Formula	Symmetry	Case	Functional	Chemical isomer shift of Fe relative to metallic α-iron [mm/s]	Fe quadrupole splitting [mm/s]	zz component of the Fe electric-field-gradient tensor in its principal axis system [×10²¹ V/m²]	Fe quadrupolar asymmetry parameter η_Q	Spin magnetization integrated over the Fe atomic sphere [μ_B]
Fe2PuCl8	C2/m	57Fe Mössbauer spectroscopy	r²SCAN+rVV10	0.62	1.25	6.96	0.70	3.52